{"formula": "HfW2 (110)/V2AlC (0001) interface", "xc": "r²SCAN+rVV10", "W_sep [J/m2]": 4.85, "shortest distance across the interface [angstrom]": 2.58, "contact potential difference (CPD) [eV]": -0.64}